Compound  Symmetry  Method  Result
As$_2$MgSr$_2$  Cmc2$_1$  r2SCAN+rVV10  unit cell volume 569.6 Å³; number of formula units Z 4
AsLaPt$_2$  I$\bar{4}$2d  r2SCAN-L  unit-cell volume (16 atoms) 399.8 Å³
Al$_2$NiRu  P4/mmm  DFT (r2SCAN)  cell volume (Z = 1) 50.41 Å³; volume per atom 12.60 Å³
La2Co3Ni  R-3m  DFT (r2SCAN)  volume of the unit cell (hexagonal axes) 302.4 Å³; number of atoms in the cell 18; volume per atom 16.80 Å³
NaN3  R-3m  DFT (r2SCAN)  unit-cell volume (hexagonal axes, 12 atoms) 172.2 Å³; volume per atom 14.35 Å³
AuSr$_3$  P4/mmm  DFT (r2SCAN)  volume of the unit cell 161.4 Å³; number of formula units Z 1
BaO$_6$PdSe$_2$  C2/c  DFT (r2SCAN)  conventional cell volume 691.6 Å³; number of atoms in the cell 40
Zr2NiPdSn2  P-4m2  DFT (r2SCAN)  cell volume (6 atoms) 121.5 Å³; volume per atom 20.26 Å³
As$_2$SrZn$_2$  P$\bar{3}$m1  revTPSS  cell volume V (5 atoms) 110.5 Å³
PdV  P4/nmm  PET-OMat-S (machine-learned potential)  cell volume V (Z = 2) 57.54 Å³
half-Heusler NaSbZn  -  DFT-PBEsol  unit cell volume 272.1 Å³; number of atoms in the cell 12
Fe$_2$MnO$_4$  Pm  r2SCAN+U  cell volume (28 atoms) 310.2 Å³